Crystal	Space group	Method	Shortest bond length from In to its first coordination sphere [Å]	Longest In–X distance (X = first-shell neighbor) [Å]
AgSn2InTe4	No. 10	r2SCAN	3.054	3.076